Computed values

Compound; Space group; Method; Cohesive energy E_coh from diffusion quantum Monte Carlo [eV/atom]
Be11C4N2; C2/m, No. 12; diffusion Monte Carlo on cohesion (with LDA's fixed nodes); 5.07